First-principles data

GaFeSr2F9 (P2_1) was studied in PBE+U, where its conventional cell volume equals 378.3 Å³, its number of formula units Z equals 2 and its volume per atom equals 14.55 Å³.
Within r2SCAN, Mg2SrAs2 (P-3m1) is found to have a volume of the unit cell of 125.2 Å³ and a number of formula units Z of 1.
Within r2SCAN, Al3Au2 (P-3m1) is found to have a volume of the conventional unit cell (Z = 1) of 88.43 Å³.
Within PET-OMAD-S+D3(BJ) (machine-learned potential), Ba5Ta4O15 (P-3m1) is found to have a volume of the unit cell of 332.4 Å³, a number of formula units Z of 1 and a volume per atom of 13.85 Å³.
Rb2InH2(BH4) (P21/m) was studied in r2SCAN, where its conventional cell volume (Z = 2) equals 376.4 Å³.
Within PBEsol, Ru2TbGeC (Cmcm) is found to have a cell volume of 304.9 Å³, a number of atoms in the cell of 20 and a volume per atom of 15.25 Å³.
Within r2SCAN, AgBa2Sb (Fm-3m) is found to have a cell volume V (Z = 4) of 577.0 Å³ and a volume per atom of 36.06 Å³.
V2TaB6 (R-3m) was studied in PBEsol, where its unit cell volume (hexagonal axes, 27 atoms) equals 221.9 Å³.
Within PBEsol, AlGaSb2 (Pmc2_1) is found to have a cell volume of 231.6 Å³ and a number of formula units Z of 2.
HfTaVSi6 (P2) was studied in PET-OMAD-S (machine-learned potential), where its cell volume (9 atoms) equals 128.0 Å³.
Within r2SCAN, AuCuPd (P4/mmm) is found to have a unit cell volume of 87.66 Å³, a number of formula units Z of 2 and a volume per atom of 14.61 Å³.
Within PBEsol, Hf2V2N3 (R3m) is found to have a conventional cell volume (hexagonal axes, Z = 3) of 232.8 Å³.
Li7Nb (Fm-3m) was studied in WC, where its unit cell volume equals 577.1 Å³ and its number of formula units Z equals 4.
Within r2SCAN, Ag2MgSbS4 (I-42m) is found to have a volume of the conventional unit cell of 392.5 Å³, a number of atoms in the cell of 16 and a volume per atom of 24.53 Å³.
Within r2SCAN, Pd4Mn (I4/m) (remark: not the ground state) is found to have a conventional cell volume of 149.6 Å³, a number of formula units Z of 2 and a volume per atom of 14.96 Å³.
manganese(III) carbonate (Mn2(CO3)3) (P1) was studied in r2SCAN+U, where its unit cell volume equals 361.8 Å³, its number of atoms in the cell equals 28 and its volume per atom equals 12.92 Å³.